Crystal; Space group; Method; Coefficient of thermal expansion (CTE) in the a direction at room temperature [ppm/K]; Axial thermal expansivity (1/b)(db/dT) at room temperature [ppm/K]; Linear thermal expansion coefficient along the c axis at room temperature [ppm/K]
L10 MnPd; -; r2SCAN; 16.8; 16.8; 4.3
Sr2TaN3; C2/c, No. 15; r2SCAN; 4.3; 12.3; 12.7